Within r²SCAN, Reuss's bound at 300 K, Hf2Ti2Al3 in P6/mmm is found to have a Reuss bulk modulus at 300 K by r2SCAN of 119.8 GPa.
The (100) surface plane of monoclinic AgMgBeAlTe<sub>4</sub> in Pc, #7 was studied in DFT (r2SCAN), where its surface energy equals 0.32 J/m2.
Within DFT (r2SCAN), a dilute Fe solute in C49 TiSi2 in Cmcm (remark: it replaces Si) is found to have a heat of solution at saturation of 1.20 eV, a change of volume of 1.2 Å³ per solute atom and a solute moment of 2.7 μB.
SrLaMo2O8 in I-4 (at 600 K) was studied in r²SCAN+U, where its lattice thermal conductivity (a) equals 1.9 W/(m K), its lattice thermal conductivity (b) equals 1.9 W/(m K) and its lattice thermal conductivity (c) equals 1.6 W/(m K).